Calculated properties

| crystal | symmetry | functional | result |
|---|---|---|---|
| In4C3 | R-3m | r2SCAN meta-GGA | volume of the conventional unit cell (hexagonal axes, 21 atoms) 356.9 Å³ |
| Lu2Al2GaN5 | R-3m | SevenNet-l3i5 (machine-learned potential) | volume of the conventional unit cell (hexagonal axes) 319.2 Å³; number of atoms in the cell 30; volume per atom 10.64 Å³ |
| K2TaNiAs2 | P-4m2 | r²SCAN+rVV10 | volume of the conventional unit cell 171.8 Å³; number of formula units Z 1; volume per atom 28.63 Å³ |
| Ti3V3Sb2 | R32 | GGA-PBE | volume of the conventional unit cell (hexagonal axes, Z = 3) 392.4 Å³ |
| Ti9InGa2 | P4/mmm | r2SCAN meta-GGA | volume of the conventional unit cell (Z = 1) 202.0 Å³ |
| Zn2CdHg3O6 | P1 | HSE06 hybrid DFT | volume of the conventional unit cell (12 atoms) 182.7 Å³; volume per atom 15.23 Å³ |
| CdHgZn2S4 | C2 | GGA-PBEsol | volume of the conventional unit cell 351.2 Å³; number of formula units Z 2 |
| InGa2Sb3 | I-4m2 | r²SCAN+D3(BJ) | volume of the conventional unit cell (Z = 2) 364.8 Å³; volume per atom 30.40 Å³ |